Computed values

rVV10 predicts that α-krypton difluoride in I4/mmm (under 2 GPa) (remark: doubtful) has a directionally averaged hole effective mass (harmonic mean) of 2.406 m_0.
r2SCAN+rVV10 gives amorphous boron aluminum silicon oxide (Al/(B+Al+Si) = 0.29, Si/(B+Al+Si) = 0.2) (remark: a learned potential made the glass) a density of 2.24 g/cm3.